Calculated properties

Calculations on CuZn(SO4)2 [P21/c, no. 14] (evaluated at temperature T = 300 K) with r2SCAN yield a phonon thermal conductivity of 2.5 W m-1 K-1, a κ_L (isotopically pure) of 2.5 W m-1 K-1, a polycrystalline lattice thermal conductivity (100 nm grain size) of 2.1 W m-1 K-1, a phononic thermal diffusivity of 1.1 mm²/s, a constant-volume heat capacity of 2.37 MJ/(m³ K) and an anharmonic linewidth/frequency (heat-capacity-weighted, %) of 2.7. With r2SCAN+rVV10, we obtain for Sr2Hf3S8 [C2/m] (at 600 K) a phonon thermal conductivity of 1.8 W m-1 K-1, a κ_L (isotopically pure) of 1.8 W m-1 K-1, a polycrystalline lattice thermal conductivity (100 nm grain size) of 1.3 W m-1 K-1, a phononic thermal diffusivity of 1.1 mm²/s, a constant-volume heat capacity of 1.61 MJ/(m³ K) and an anharmonic linewidth/frequency (heat-capacity-weighted, %) of 4.4.